DFT results

Q: What does r²SCAN give for Ag<sub>2</sub>CaGa<sub>4</sub> (space group C2/m, monoclinic)?
A: The absorptive part of the interband relative permittivity at 3 eV is 14 and the absorptive part of the interband relative permittivity at 5 eV is 4.1.

Q: What does r²SCAN give for Ca<sub>2</sub>Mg<sub>3</sub>Rh<sub>2</sub> (space group C2/m, monoclinic)?
A: The absorptive part of the interband relative permittivity at 3 eV is 7.8 and the absorptive part of the interband relative permittivity at 5 eV is 3.1.

Task: estimate the r²SCAN result for Al<sub>3</sub>Ca<sub>3</sub>PtSi<sub>2</sub> (space group P-62m, hexagonal).
Answer: absorptive part of the interband relative permittivity at 0.5 eV 12, absorptive part of the interband relative permittivity at 0.75 eV 6.7, absorptive part of the interband relative permittivity at 1 eV 8.8, absorptive part of the interband relative permittivity at 1.25 eV 17, absorptive part of the interband relative permittivity at 1.5 eV 29 and absorptive part of the interband relative permittivity at 2 eV 22

Task: estimate the r²SCAN result for BaGaPt<sub>2</sub>Zn (space group I-4m2, tetragonal).
Answer: absorptive part of the interband relative permittivity at 0.5 eV 33, absorptive part of the interband relative permittivity at 0.75 eV 33, absorptive part of the interband relative permittivity at 1 eV 30, absorptive part of the interband relative permittivity at 1.25 eV 20, absorptive part of the interband relative permittivity at 1.5 eV 16 and absorptive part of the interband relative permittivity at 2 eV 13

Task: estimate the r2SCAN+rVV10 result for F<sub>5</sub>GeSe<sub>2</sub> (space group C2/m, monoclinic).
Answer: absorptive part of the interband relative permittivity at 0.5 eV 0.00, absorptive part of the interband relative permittivity at 0.75 eV 0.00, absorptive part of the interband relative permittivity at 1 eV 0.00, absorptive part of the interband relative permittivity at 1.25 eV 0.00, absorptive part of the interband relative permittivity at 1.5 eV 0.00 and absorptive part of the interband relative permittivity at 2 eV 0.54

Task: estimate the r²SCAN result for Hf4IrGa3 (space group Pmm2).
Answer: absorptive part of the interband relative permittivity at 0.5 eV 58, absorptive part of the interband relative permittivity at 0.75 eV 45, absorptive part of the interband relative permittivity at 1 eV 40, absorptive part of the interband relative permittivity at 1.25 eV 35, absorptive part of the interband relative permittivity at 1.5 eV 30 and absorptive part of the interband relative permittivity at 2 eV 18

Task: estimate the r²SCAN result for CrMn<sub>5</sub>Ti<sub>4</sub> (space group P4/mmm, tetragonal).
Answer: absorptive part of the interband relative permittivity at 3 eV 17 and absorptive part of the interband relative permittivity at 5 eV 10

Task: estimate the r²SCAN result for Ga<sub>2</sub>Mn<sub>5</sub>V (space group I4/mmm, tetragonal).
Answer: absorptive part of the interband relative permittivity at 3 eV 13 and absorptive part of the interband relative permittivity at 5 eV 11

Task: estimate the r²SCAN result for Ag<sub>9</sub>Ca<sub>2</sub>Sr (space group R-3m, rhombohedral).
Answer: absorptive part of the interband relative permittivity at 3 eV 1.9 and absorptive part of the interband relative permittivity at 5 eV 4.0

Task: estimate the r²SCAN result for Ga<sub>4</sub>Rh<sub>3</sub> (space group R-3m, rhombohedral).
Answer: absorptive part of the interband relative permittivity at 3 eV 9.0 and absorptive part of the interband relative permittivity at 5 eV 7.5

Task: estimate the r²SCAN result for AgLa<sub>2</sub>Mg (space group P4/mmm, tetragonal).
Answer: absorptive part of the interband relative permittivity at 0.5 eV 66, absorptive part of the interband relative permittivity at 0.75 eV 43, absorptive part of the interband relative permittivity at 1 eV 24, absorptive part of the interband relative permittivity at 1.25 eV 23, absorptive part of the interband relative permittivity at 1.5 eV 22 and absorptive part of the interband relative permittivity at 2 eV 14

Q: What does r²SCAN give for Co2N (space group Pnnm)?
A: The absorptive part of the interband relative permittivity at 0.5 eV is 91, the absorptive part of the interband relative permittivity at 0.75 eV is 60, the absorptive part of the interband relative permittivity at 1 eV is 48, the absorptive part of the interband relative permittivity at 1.25 eV is 43, the absorptive part of the interband relative permittivity at 1.5 eV is 37 and the absorptive part of the interband relative permittivity at 2 eV is 26.

Q: What does r2SCAN+rVV10 give for ordered In<sub>0.5</sub>Ga<sub>2.5</sub>As<sub>2</sub> (space group R3m, rhombohedral)?
A: The absorptive part of the interband relative permittivity at 0.5 eV is 0.79, the absorptive part of the interband relative permittivity at 0.75 eV is 2.6, the absorptive part of the interband relative permittivity at 1 eV is 4.6, the absorptive part of the interband relative permittivity at 1.25 eV is 5.7, the absorptive part of the interband relative permittivity at 1.5 eV is 5.0 and the absorptive part of the interband relative permittivity at 2 eV is 6.6.

Task: estimate the r²SCAN result for Al<sub>5</sub>LaSc<sub>4</sub> (space group P4/mmm, tetragonal).
Answer: absorptive part of the interband relative permittivity at 3 eV 13 and absorptive part of the interband relative permittivity at 5 eV 5.8

Q: What does r²SCAN give for AuPd<sub>6</sub>Sn (space group P4/mmm, tetragonal)?
A: The absorptive part of the interband relative permittivity at 0.5 eV is 92, the absorptive part of the interband relative permittivity at 0.75 eV is 54, the absorptive part of the interband relative permittivity at 1 eV is 31, the absorptive part of the interband relative permittivity at 1.25 eV is 25, the absorptive part of the interband relative permittivity at 1.5 eV is 22 and the absorptive part of the interband relative permittivity at 2 eV is 17.

Task: estimate the r²SCAN result for EuIn<sub>2</sub>Ni (space group Cmcm, orthorhombic).
Answer: absorptive part of the interband relative permittivity at 3 eV 15 and absorptive part of the interband relative permittivity at 5 eV 6.8